Computed values

Crystal; Symmetry; Theory; Unit cell volume (hexagonal axes) [Å³]; Number of atoms in the cell
Hf4TiN5; R-3m; r2SCAN meta-GGA; 336.0; 30